ordered Cd0.5Zn0.5Se [P-4m2]; HSE06; cell volume (4 atoms): 103.7 Å³
tetragonal hafnia; vdW-DF3-opt1; cell volume: 65.63 Å³; number of atoms in the cell: 6
AsTe [Fm-3m]; r²SCAN+rVV10; cell volume: 202.8 Å³; number of formula units Z: 4
BeCaH4 [Cmcm]; r2SCAN; cell volume (Z = 4): 253.2 Å³
RhNiF6 [R-3]; r2SCAN; cell volume (hexagonal axes, 24 atoms): 282.0 Å³
Ti3ZrN4O2 [Cm]; HSE06; cell volume: 229.4 Å³; number of formula units Z: 2; volume per atom: 11.47 Å³
Sc6SiGe2Se3 [C2/m]; HSEsol; cell volume: 483.4 Å³; number of atoms in the cell: 24
AgK2P [Cmcm]; r2SCAN; cell volume (Z = 4): 449.7 Å³; volume per atom: 28.11 Å³
Cs2ZnClI3 [Immm]; r2SCAN; cell volume (14 atoms): 575.5 Å³
InBiY2O7 [P-1]; r2SCAN; cell volume: 295.7 Å³; number of formula units Z: 2
ZnBaGe3 [I4mm]; PET-OMat-S (machine-learned potential); cell volume (10 atoms): 233.9 Å³; volume per atom: 23.39 Å³
CdMgGe2P3As [P1]; PBEsol; cell volume: 181.2 Å³; number of formula units Z: 1; volume per atom: 22.65 Å³
Hf3Ca2O8 [C2/m]; r2SCAN; cell volume (26 atoms): 366.1 Å³
OsSrCl6 [R-3m]; r²SCAN+rVV10; cell volume (hexagonal axes): 588.2 Å³; number of formula units Z: 3
AlGa2In2As2Sb3 [Cm]; GAM; cell volume: 620.9 Å³; number of formula units Z: 2
Hg3AuSr4 [Pmm2]; HSE12; cell volume: 268.1 Å³; number of atoms in the cell: 8
ordered Cd0.25Zn0.75Se [R3m]; PET-MAD-S 1.6 (machine-learned potential); cell volume (hexagonal axes, 24 atoms): 579.9 Å³
Bi3Ac2Li4Rb2Sb [Cm]; HSE06; cell volume: 797.5 Å³; number of atoms in the cell: 24
ordered KSn2Se0.5S3.5 [P1]; PET-MAD-S 1.6 (machine-learned potential); cell volume (14 atoms): 422.7 Å³; volume per atom: 30.19 Å³
3R-TaS2 [R3m]; optB86b-vdW; cell volume (hexagonal axes, 9 atoms): 174.2 Å³
PdNiFe2 [P4/mmm]; SevenNet-0 (machine-learned potential); cell volume (Z = 1): 49.44 Å³
BeGeW2Te6 [P312]; r²SCAN+rVV10; cell volume: 1613 Å³; number of formula units Z: 6
SrAl3Ga [F222]; PBE+D3; cell volume (20 atoms): 440.1 Å³
titanium(III) oxide (Ti2O3) [Immm]; r²SCAN+rVV10; cell volume (Z = 2): 104.2 Å³; volume per atom: 10.42 Å³